Q: What does a calculation of effective masses (r2SCAN on HSE06's structure, without spin-orbit coupling) give for orthorhombic Mg2SiO4 (Cmc21)?
A: The mean hole mass is 2.09 mₑ, the density-of-states mass of the electrons is 0.39 mₑ, the electron mass in the lightest direction is 0.35 mₑ, the electron mass in the heaviest direction is 0.43 mₑ, the electrons' distance to the next band at their edge is 1.91 eV and the density-of-states mass of the holes is 5.82 mₑ.